LiCuAl<sub>2</sub>Te<sub>4</sub> (lithium copper aluminum telluride) (No. 82); r2SCAN+rVV10; crystallographic density D<sub>x</sub>: 4.69 g cm⁻³; energy relative to the most stable decomposition products: 10 meV per atom; cohesive energy E<sub>c</sub>: 3.51 eV atom⁻¹
a-Ta-Zr-Al-O (cation ratio Ta:Zr:Al = 54:25:21); r2SCAN+rVV10 (remark: a learned potential made the glass); dens.: 6.548 g cm⁻³; Young's modulus: 115.868 GPa; average cation coordination number: 5.656; average nearest-neighbor bond length: 1.988 angstrom; formation energy: -3.203 eV atom⁻¹
Ag<sub>5</sub>Pd<sub>5</sub>Sn<sub>2</sub> intermetallic (No. 47), Pmmm site ordering, fraction of unlike pairs = 33%; DFT (r2SCAN); crystallographic density D<sub>x</sub>: 10.68 g cm⁻³; average nearest-neighbor distance: 2.820 angstrom; lattice parameter a: 4.175 angstrom; unit cell dimension b: 4.177 angstrom; c lattice constant: 11.66 angstrom
ZnCdS2 (P4/nmm), 2 + 2 superlattice; DFT (r2SCAN); crystallographic density D<sub>x</sub>: 5.447 g cm⁻³; average nearest-neighbor distance: 2.509 angstrom; lattice parameter a: 3.758 angstrom; c lattice constant: 10.44 angstrom; average distance from Cd to its 6 nearest neighbors: 2.685 angstrom; average distance from Zn to its 6 nearest neighbors: 2.599 angstrom
B2 dysprosium antimonide; r2SCAN+rVV10 (remark: elastically unstable); crystallographic density D<sub>x</sub>: 8.84 g cm⁻³
Ga2 H4 K1 Mn1 Na2 O10 (No. 1); DFT (r2SCAN); crystallographic density D<sub>x</sub>: 2.97 g cm⁻³; energy relative to the most stable decomposition products: 43 meV per atom; cohesive energy E<sub>c</sub>: 4.06 eV atom⁻¹
H2 Ni16 O17 (No. 164); r2SCAN+U+rVV10; crystallographic density D<sub>x</sub>: 6.52 g cm⁻³; energy relative to the most stable decomposition products: 6 meV per atom
Ti<sub>6</sub>N (titanium nitride) (No. 162); DFT (r2SCAN); crystallographic density D<sub>x</sub>: 4.64 g cm⁻³; energy relative to the most stable decomposition products: 21 meV per atom; cohesive energy E<sub>c</sub>: 5.29 eV atom⁻¹; electronic density of states at the Fermi level N(E<sub>F</sub>): 0.75 per eV per atom